At the DFT (r2SCAN) level, Ti5ON4 [#71] shows an absorption of a small sphere in water (400 to 700 nm) of 53 μm²/μm³ and an absorption of a small sphere in water (700 to 1350 nm) of 1.8 μm²/μm³.